Computed values

| Crystal | Symmetry | System | Functional | Remark | Net magnetic moment [μB per atom] |
|---|---|---|---|---|---|
| LuPdGa | P-62m | - | DFT-r2SCAN | - | 0.00 |
| thortveitite-type Cd2As2O7 | C2/m | - | PBE0 | - | 0.00 |
| Sc11Pd4Ga9 | Cmmm | - | DFT-r2SCAN | - | 0.01 |
| Sr2VWO6 | P4/mmm | - | DFT-r2SCAN | - | 0.01 |
| InVBr4 | C2/m | - | r²SCAN+U+rVV10 | - | 0.33 |
| YCo2Ni2Sn | Cmmm | - | DFT-r2SCAN | - | 0.70 |
| Sc4HfAg | P4/mmm | - | DFT-r2SCAN | - | 0.00 |
| MnPt3Ni4 | P4/mmm | +1% isotropic strain within the (001) plane | DFT-PBEsol | not the ground state | 0.80 |
| W2CoPt4Cu | P4/mmm | - | DFT-r2SCAN | - | 0.44 |
| Sc6HfZr6TaN16 | R-3m | - | DFT-r2SCAN | - | 0.00 |
| TaFe4Ag | F-43m | - | DFT-r2SCAN | - | 1.43 |
| WFe2B4 | Immm | - | DFT-r2SCAN | - | 0.00 |
| CaNi5 | Imma | - | DFT-r2SCAN | - | 0.43 |
| Cd3In2Te6 | C2 | - | r²SCAN+rVV10 | - | 0.00 |
| Cu2AlSe3 | Cc | - | DFT-HSE06 | - | 0.03 |
| K3NpTi2O8 | P-3m1 | - | r²SCAN+U | - | 0.14 |
| CuTaVO6 | P1 | - | DFT-HSE06 | not the ground state | 0.11 |
| EuFeGe3 | I4mm | - | DFT-PBEsol | - | 1.31 |
| zabuyelite (lithium carbonate) | - | - | DFT-r2SCAN | - | 0.00 |
| Li2WCl6 | R-3 | - | r²SCAN+U+rVV10 | - | 0.00 |
| CaLa5N6 | C2/m | - | DFT-r2SCAN | - | 0.00 |
| CaCuF4 | Cmc2_1 | - | DFT-r2SCAN | - | 0.00 |
| HfVSnS6 | P3m1 | AFM stacking of FM (10-10) layers | r²SCAN+D3(BJ) | - | 0.00 |
| InV4Te8 | F-43m | - | r²SCAN+rVV10 | - | 0.54 |